InB4O7 (Pmn2_1, no. 31) | DFT (r2SCAN) | volume of the unit cell (24 atoms): 202.1 Å³
Fe2Zn2OF6 (Fd-3m, no. 227) | PBE+U | volume of the unit cell: 1055 Å³ | number of formula units Z: 8 | volume per atom: 11.99 Å³
Cu2AsS6 (Pnnm) | r2SCAN+rVV10 | volume of the unit cell: 317.3 Å³ | number of atoms in the cell: 18 | volume per atom: 17.63 Å³
CaTaN2 (calcium tantalum nitride) (R-3m, no. 166) | DFT (r2SCAN) | volume of the unit cell (hexagonal axes, Z = 3): 144.1 Å³